FrTiTe2 (space group #15)
functional: r2SCAN+rVV10
average QTAIM atomic volume of Fr: 46.3 Å3
average QTAIM atomic volume of Ti: 13.6 Å3
average QTAIM atomic volume of Te: 53.9 Å3

Mg2Zn3Ge (space group R-3m)
functional: DFT-r2SCAN
average QTAIM atomic volume of Mg: 7.0 Å3
average QTAIM atomic volume of Zn: 19.6 Å3
average QTAIM atomic volume of Ge: 30.3 Å3

C14H16N2O3 (space group P-1)
functional: r2SCAN+rVV10
average QTAIM atomic volume of C: 9.2 Å3
average QTAIM atomic volume of H: 6.3 Å3
average QTAIM atomic volume of O: 15.1 Å3
average QTAIM atomic volume of N: 12.8 Å3

Cs2FeBr4 (space group #2)
functional: r2SCAN+U+rVV10
average QTAIM atomic volume of Cs: 39.2 Å3
average QTAIM atomic volume of Fe: 14.3 Å3
average QTAIM atomic volume of Br: 42.4 Å3

Ba5Sb3 (space group #193)
functional: r2SCAN+rVV10
average QTAIM atomic volume of Ba: 33.0 Å3
average QTAIM atomic volume of Sb: 55.0 Å3

BaDyIO6 (space group #149)
functional: DFT-r2SCAN
average QTAIM atomic volume of Ba: 26.6 Å3
average QTAIM atomic volume of Dy: 14.2 Å3
average QTAIM atomic volume of I: 8.4 Å3
average QTAIM atomic volume of O: 16.9 Å3

VPd7 (space group I4/mmm)
functional: DFT-r2SCAN
average QTAIM atomic volume of V: 9.8 Å3
average QTAIM atomic volume of Pd: 15.4 Å3

TaRhGe (space group #187)
functional: DFT-r2SCAN
average QTAIM atomic volume of Ta: 13.8 Å3
average QTAIM atomic volume of Rh: 16.8 Å3
average QTAIM atomic volume of Ge: 14.9 Å3

Zr2Ni2Ge (space group #15)
functional: DFT-r2SCAN
average QTAIM atomic volume of Zr: 14.6 Å3
average QTAIM atomic volume of Ni: 15.7 Å3
average QTAIM atomic volume of Ge: 18.4 Å3

MnNpBr6 (space group #148)
functional: r2SCAN+U
average QTAIM atomic volume of Mn: 12.5 Å3
average QTAIM atomic volume of Np: 19.8 Å3
average QTAIM atomic volume of Br: 36.6 Å3

ScNiRuZn (space group #47)
functional: DFT-r2SCAN
average QTAIM atomic volume of Sc: 9.5 Å3
average QTAIM atomic volume of Ni: 14.7 Å3
average QTAIM atomic volume of Ru: 18.9 Å3
average QTAIM atomic volume of Zn: 12.9 Å3

SrCo4O8 (space group #12)
functional: r2SCAN+U
average QTAIM atomic volume of Sr: 19.4 Å3
average QTAIM atomic volume of Co: 6.9 Å3
average QTAIM atomic volume of O: 13.0 Å3

Pd2Pt4Cu (space group #12)
functional: DFT-r2SCAN
average QTAIM atomic volume of Pd: 14.2 Å3
average QTAIM atomic volume of Pt: 15.9 Å3
average QTAIM atomic volume of Cu: 10.6 Å3

CdZnSe2 (space group #31)
functional: r2SCAN+rVV10
average QTAIM atomic volume of Cd: 21.3 Å3
average QTAIM atomic volume of Zn: 14.9 Å3
average QTAIM atomic volume of Se: 32.3 Å3

Ti4Mo2C3S3 (space group #15)
functional: DFT-r2SCAN
average QTAIM atomic volume of Ti: 8.6 Å3
average QTAIM atomic volume of Mo: 12.5 Å3
average QTAIM atomic volume of C: 11.9 Å3
average QTAIM atomic volume of S: 18.7 Å3

RhPt2Cu5 (space group I4/mmm)
functional: DFT-r2SCAN
average QTAIM atomic volume of Rh: 14.7 Å3
average QTAIM atomic volume of Pt: 17.4 Å3
average QTAIM atomic volume of Cu: 10.6 Å3

Li4Sc3US8 (space group R-3m)
functional: DFT-r2SCAN
average QTAIM atomic volume of Li: 3.8 Å3
average QTAIM atomic volume of Sc: 10.3 Å3
average QTAIM atomic volume of U: 19.4 Å3
average QTAIM atomic volume of S: 29.4 Å3

Zr4C2PS (space group P-6m2)
functional: DFT-r2SCAN
average QTAIM atomic volume of Zr: 12.7 Å3
average QTAIM atomic volume of C: 15.4 Å3
average QTAIM atomic volume of P: 22.2 Å3
average QTAIM atomic volume of S: 21.7 Å3

Ti3Rh2Au (space group #123)
functional: DFT-r2SCAN
average QTAIM atomic volume of Ti: 10.1 Å3
average QTAIM atomic volume of Rh: 20.0 Å3
average QTAIM atomic volume of Au: 22.7 Å3

Mg2RhIrSn4 (space group #38)
functional: DFT-r2SCAN
average QTAIM atomic volume of Mg: 7.1 Å3
average QTAIM atomic volume of Rh: 25.4 Å3
average QTAIM atomic volume of Ir: 28.6 Å3
average QTAIM atomic volume of Sn: 23.7 Å3

Ag3SiS4 (space group #31)
functional: DFT-r2SCAN
average QTAIM atomic volume of Ag: 21.1 Å3
average QTAIM atomic volume of Si: 5.8 Å3
average QTAIM atomic volume of S: 25.8 Å3

Cs2CeI6 (space group #225)
functional: r2SCAN+rVV10
average QTAIM atomic volume of Cs: 42.0 Å3
average QTAIM atomic volume of Ce: 19.9 Å3
average QTAIM atomic volume of I: 51.4 Å3

AgCd2AlTe4 (space group #121)
functional: r2SCAN+rVV10
average QTAIM atomic volume of Ag: 25.7 Å3
average QTAIM atomic volume of Cd: 24.2 Å3
average QTAIM atomic volume of Al: 8.5 Å3
average QTAIM atomic volume of Te: 44.1 Å3

Ba3Ce2O6 (space group C2/m)
functional: r2SCAN+U
average QTAIM atomic volume of Ba: 26.5 Å3
average QTAIM atomic volume of Ce: 19.8 Å3
average QTAIM atomic volume of O: 17.4 Å3

Ti5TaRh2 (space group #139)
functional: DFT-r2SCAN
average QTAIM atomic volume of Ti: 11.5 Å3
average QTAIM atomic volume of Ta: 22.1 Å3
average QTAIM atomic volume of Rh: 23.2 Å3

Y3AgAu (space group #63)
functional: DFT-r2SCAN
average QTAIM atomic volume of Y: 20.3 Å3
average QTAIM atomic volume of Ag: 29.9 Å3
average QTAIM atomic volume of Au: 34.2 Å3

Fe6Zn2B (space group #225)
functional: DFT-r2SCAN
average QTAIM atomic volume of Fe: 11.7 Å3
average QTAIM atomic volume of Zn: 12.8 Å3
average QTAIM atomic volume of B: 8.8 Å3

NiFeO3 (space group #146)
functional: r2SCAN+U
average QTAIM atomic volume of Ni: 8.5 Å3
average QTAIM atomic volume of Fe: 7.0 Å3
average QTAIM atomic volume of O: 11.0 Å3

alpha-quartz-type BAsO4
functional: DFT-r2SCAN
average QTAIM atomic volume of B: 1.1 Å3
average QTAIM atomic volume of As: 7.1 Å3
average QTAIM atomic volume of O: 13.5 Å3

La3GeTe2 (space group #15)
functional: r2SCAN+rVV10
average QTAIM atomic volume of La: 24.5 Å3
average QTAIM atomic volume of Ge: 38.8 Å3
average QTAIM atomic volume of Te: 42.4 Å3

Rh3PdSb2 (space group Pmc21)
functional: DFT-r2SCAN
average QTAIM atomic volume of Rh: 16.6 Å3
average QTAIM atomic volume of Pd: 16.5 Å3
average QTAIM atomic volume of Sb: 16.4 Å3

Hf4Rh7Ge6 (space group #229)
functional: DFT-r2SCAN
average QTAIM atomic volume of Hf: 13.2 Å3
average QTAIM atomic volume of Rh: 17.2 Å3
average QTAIM atomic volume of Ge: 15.7 Å3